First-principles data

Compound; Space group; System; Theory; Remark; Result
GaZn2MgY4; R-3m, rhombohedral; -; r2SCAN; -; "shear modulus μ 35.0 GPa; Young's modulus E 88.1 GPa; Poisson's ratio 0.26; mass density 5.06 g cm⁻³; modulus of hydrostatic compression 60.3 GPa; universal anisotropy index A^U 0.55"
tungsten carbide/6H-SiC(000-1); -; -; r2SCAN; -; specific interface energy γi 3.01 J m-2
TiK2O3; Cmcm, orthorhombic; -; r2SCAN; -; "average frequency weighted by the K partial VDOS 134 1/cm; average frequency weighted by the Ti partial VDOS 359 1/cm; average frequency weighted by the O partial VDOS 392 1/cm"
Ni2ZnO4; I4_1/amd, tetragonal; -; r2SCAN+U; -; "Curie point 40 K; mean-field transition temperature TMF 49 K; Curie–Weiss temperature 49 K; spin wave (SW) bandwidth WSW 43 meV; quadratic spin-wave dispersion coefficient 68 meV Å²; exchange stiffness 0.79 pJ/m"
InTiSb; P4/nmm, tetragonal; -; HSE06; -; volume per atom 21.5 A^3/atom
ZnNbTi2; Fm-3m, cubic; -; r2SCAN; -; "mass density 6.500 g cm⁻³; mean NN distance 2.762 angstrom; cell length a 6.379 angstrom; ⟨d⟩ from the Zn site to its 8 NNs 2.762 angstrom"
TaCaN2; R-3m, rhombohedral; -; r2SCAN+DMFT at 600 K; -; proportion of states on the magnetic ions at the poorer edge of the DMFT band gap, defined as 0 if the gap is absent or set by a broad band 0.00 %
TaZrN2; P4/mmm, tetragonal; (110) surface plane; r2SCAN; -; E_vac − EF 2.51 eV
CaN2Cl2; C2/m, monoclinic; -; HSE06; -; "theoretical minimum direct band gap 7.45 eV; theoretical band gap including spin-orbit coupling 7.20 eV"
GaBiSc2O; P4/mmm, tetragonal; -; rev-vdW-DF2; -; theoretical E_gap 0.00 eV
rock-salt TiC; Fm-3m; -; r2SCAN + spin-orbit coupling; The undoped crystal's own electrons and holes change the coefficient by 10 μV/K or more up to 10²¹ per cm³ at 300 K, up to 10²¹ at 600 K and up to 10²¹ at 900 K, and the second set's often at heavier doping and lower temperature too. Those values, of which some even have their sign reversed, hang on the overlap, and on giving electrons and holes the same relaxation time. r2SCAN can close a real gap. HSE06 gives these bands no gap; "intrinsic conductivity per unit relaxation time (σ/τ) at T = 300 K 300 ×10¹⁸ per Ω m s; intrinsic conductivity per unit relaxation time (σ/τ) at T = 600 K 300 ×10¹⁸ per Ω m s; intrinsic conductivity per unit relaxation time (σ/τ) at T = 900 K 300 ×10¹⁸ per Ω m s"
Y4AgSi3As2; R-3m; neutral Y vacancy; r2SCAN; -; ΔM_tot per vacancy 0.00 Bohr magnetons
double hexagonal close-packed Ce; P63/mmc; -; r2SCAN; -; nearest-neighbour Ce–Ce distance 3.31 angstrom
K5SbO5; C2, monoclinic; -; r2SCAN + spin-orbit coupling; -; "spin splitting ΔEVB 0.00 meV; conduction-electron spin splitting 0.00 meV"
Cd2Be3Se4S; P21; (10-2) surface; r2SCAN+rVV10; -; surface formation energy 0.55 J m-2
MoInBiO6; P-31c, trigonal; -; r2SCAN; -; "elastic stiffness constant C11 254 GPa; elastic stiffness constant C12 133 GPa; elastic stiffness constant C13 94.3 GPa; elastic stiffness constant C33 136 GPa; elastic stiffness constant C44 64.1 GPa; elastic stiffness constant C15 16.6 GPa"
Co2Sc3Ge7; Cmmm, orthorhombic; -; r2SCAN; -; "shear modulus μ 37.7 GPa; Young's modulus E 101 GPa; Poisson's ratio 0.35; mass density 6.31 g cm⁻³; modulus of hydrostatic compression 109 GPa; universal anisotropy index A^U 0.53"
amorphous tin zinc zirconium gallium oxide (Sn0.33Zn0.3Zr0.23Ga0.14O1.63); -; -; r2SCAN with HSE06's shift; a learned potential made the glass; RI at 633 nm 2.046
In4MgSc3; I4/mmm, tetragonal; -; r2SCAN; -; "average net Bader charge per Sc atom 1.27 e; average net Bader charge per Mg atom 1.45 e; average net Bader charge per In atom -1.32 e"
GaMnNd3S7; P6_3, hexagonal; -; r2SCAN and HSE06; -; "elastic stiffness constant C11 111 GPa; elastic stiffness constant C12 35.5 GPa; elastic stiffness constant C13 48.4 GPa; elastic stiffness constant C33 72.3 GPa; elastic stiffness constant C44 39.6 GPa"
zinc germanium nitride (010)/gallium phosphide (100) interface; -; -; r2SCAN+rVV10; -; "work of separation (WoS) 1.98 J m-2; shortest interatomic distance across the interface 1.88 angstrom; interfacial dipole 0.702 eV"
Ga4Zn2Ag3; P3m1, trigonal; -; r2SCAN; -; "CIELAB lightness 93; CIELAB red-green coordinate a* 0.00; CIELAB b* 0.00; chroma (C*ab) 0.00"
WTa; C2/m, monoclinic; (001) surface plane, top layer Ta, then Ta and W; r2SCAN; -; E_vac − EF 3.89 eV
Zr2Sc3; C2/c, monoclinic; -; r2SCAN; -; E_form 0.01 eV/atom
CuSeS; Pmn21; -; r2SCAN; -; "ε″ (interband, 0.5 eV) 21; ε″ (interband, 0.75 eV) 17; ε″ (interband, 1 eV) 11; ε″ (interband, 1.25 eV) 6.3; ε″ (interband, 1.5 eV) 4.3; ε″ (interband, 2 eV) 2.6"
barium indate (100)/tetragonal germanium dioxide (110) interface; -; -; r2SCAN+rVV10; -; shortest interatomic distance across the interface 1.79 angstrom
Sn2Cu2ScY; P3m1, trigonal; -; r2SCAN; -; "Re(ε) at 633 nm 3.1; imaginary relative permittivity (2nk) at 633 nm 30"
OsBiSe; P2_1/c, monoclinic; -; r2SCAN; -; "hole effective mass along b 0.77 m₀; hole effective mass at 8° from [101] 0.79 m₀; hole effective mass at 8° from [10−1] 0.90 m₀"
InCu2Mg3; P4/mmm, tetragonal; under biaxial strain of -1.5% in the (001) plane; r2SCAN; -; min. optical phonon freq. at Γ (imag. as negative) 60.42 1/cm
Ga8Te3Se5; P3m1; -; rev-vdW-DF2; -; E_form -0.45 eV/atom
amorphous silicon lithium aluminum strontium oxide (Si0.5Li0.23Al0.15Sr0.12O1.46); -; -; r2SCAN+rVV10; a learned potential made the glass; "harmonic specific heat at 500 K 0.937 J/g·K; harmonic specific heat at 600 K 0.988 J/g·K"
Fe11WNb5Zr2; P-6m2, hexagonal; (0001) surface plane; r2SCAN; -; surface formation energy 2.46 J m-2